Computed values

| crystal | symmetry | theory | result |
|---|---|---|---|
| Co3 Ni1 Si8 | No. 47 | PBE | conventional cell volume (12 atoms) 154.7 Å³; volume per atom 12.89 Å³ |
| V6 W1 | No. 148 | r2SCAN | conventional cell volume (hexagonal axes) 287.7 Å³; number of atoms in the cell 21; volume per atom 13.70 Å³ |
| Np4 O11 Sc4 | No. 6 | r2SCAN+U | conventional cell volume 259.5 Å³; number of formula units Z 1 |
| Br6 Ir1 Mn1 | No. 15 | rev-vdW-DF2 | conventional cell volume (32 atoms) 857.2 Å³ |